First-principles data

1. SnPbGe2 (R3m): GGA-PBEsol volume of the unit cell (hexagonal axes, 12 atoms) 360.7 Å³
2. sulvanite-type copper tantalum selenide (#215): r2SCANh volume of the unit cell (8 atoms) 183.2 Å³, volume per atom 22.90 Å³
3. Nb2Ni2GeSi (Pmc21): r²SCAN volume of the unit cell 165.2 Å³, number of formula units Z 2
4. ordered Tl2S0.5Te0.5 (#2): r²SCAN volume of the conventional unit cell 204.7 Å³, number of atoms in the cell 6
5. Cu2HgSnTe2Se2 (C2): r2SCAN+rVV10 conventional cell volume 430.7 Å³, number of atoms in the cell 16
6. ordered Si0.75Ge0.25 (#12): GGA-PBEsol unit cell volume 329.9 Å³, number of atoms in the cell 16, volume per atom 20.62 Å³
7. Hf4Zr2GaSb2 (Amm2): HISS unit cell volume 381.8 Å³, number of atoms in the cell 18
8. GaSc4N5 (#44): mBEEF cell volume V 280.1 Å³, number of formula units Z 2
9. ScInO3 (#161): LDA cell volume (hexagonal axes) 356.6 Å³, number of atoms in the cell 30, volume per atom 11.89 Å³
10. Pt2Pd2GeSi3 (#6): PET-OMat-S (machine-learned potential) volume of the conventional unit cell 124.9 Å³, number of formula units Z 1
11. NbFeNiAs (#4): r2SCAN+rVV10 unit cell volume 217.1 Å³, number of formula units Z 4, volume per atom 13.57 Å³
12. HfCo2Au (#123): r²SCAN unit-cell volume 56.61 Å³, number of formula units Z 1
13. Mg10Ni9O21 (#165): r2SCAN+U conventional cell volume 752.8 Å³, number of formula units Z 2, volume per atom 9.410 Å³
14. tetragonal WSi2 (I4/mmm): r²SCAN volume of the conventional unit cell (6 atoms) 80.57 Å³
15. Sc5InN6 (#10): HSE06 volume of the conventional unit cell (12 atoms) 138.1 Å³
16. YGa3 (P63/mmc): r²SCAN cell volume 153.4 Å³, number of formula units Z 2
17. C13H10N4S5 (#5): r2SCAN+D3(BJ)-ATM volume of the conventional unit cell 792.8 Å³, number of formula units Z 2
18. CaCu4In (F-43m): GGA-PBEsol volume of the conventional unit cell 363.4 Å³, number of atoms in the cell 24
19. Cu2TaNbO6 (#146): MACE-MPA-0 (machine-learned potential) unit cell volume (hexagonal axes) 344.2 Å³, number of formula units Z 3
20. Li2B2S5 (#63): r2SCAN+rVV10 unit cell volume 691.2 Å³, number of formula units Z 4
21. CsPdO6Br (#149): GGA-PBEsol unit-cell volume 146.5 Å³, number of formula units Z 1, volume per atom 16.28 Å³
22. Sr3CeS7 (#44): r2SCAN+rVV10 volume of the unit cell 549.3 Å³, number of atoms in the cell 22
23. hcp yttrium (#194): PET-OMAD-S (machine-learned potential) volume of the conventional unit cell 62.65 Å³, number of atoms in the cell 2
24. ordered Ge0.2Si0.8C (#44): r²SCAN unit cell volume (20 atoms) 212.6 Å³
25. La2SnI2 (#166): HSE06+D3 unit cell volume (hexagonal axes, Z = 3) 611.3 Å³
26. SbAs3O4F4 (P1): SevenNet-l3i5+D3(BJ) (machine-learned potential) unit cell volume 204.9 Å³, number of formula units Z 1
27. CsCuSCl5 (#15): r2SCAN+rVV10 unit cell volume (Z = 4) 865.9 Å³
28. BaZn2AgGa (#107): PET-OMAD-S (machine-learned potential) unit cell volume (Z = 2) 219.2 Å³
29. SnIrSe (#14): GGA-PBE unit-cell volume 250.1 Å³, number of formula units Z 4
30. Cd2SSe (#186): SevenNet-l3i5 (machine-learned potential) unit cell volume 224.5 Å³, number of formula units Z 2, volume per atom 28.06 Å³
31. RbV2SbO8 (#12): r²SCAN unit cell volume (Z = 2) 402.0 Å³
32. Mg3Zn5O8 (Pm): LDA unit-cell volume 183.3 Å³, number of formula units Z 1, volume per atom 11.46 Å³